We ran r²SCAN+rVV10 on Bi$_{4}$Cl$_{2}$O$_{5}$ (space group P2$_{1}$/c) and found that its cell volume (Z = 2) is 461.6 Å³.

When B$_{6}$C$_{8}$Mg$_{3}$ (space group P6$_{3}$) is calculated with r2SCAN meta-GGA, the volume of the conventional unit cell (34 atoms) is 328.8 Å³ and the volume per atom is 9.670 Å³.

When Ti$_{2}$Pt$_{3}$Zn intermetallic (space group C2/m) is calculated with r2SCAN meta-GGA, the volume of the unit cell (Z = 4) is 358.1 Å³ and the volume per atom is 14.92 Å³.

When GaIn$_{2}$Se$_{2}$Te (space group P3m1) is calculated with PET-OMAD-S+D3(BJ) (machine-learned potential), the cell volume is 329.6 Å³ and the number of atoms in the cell is 12.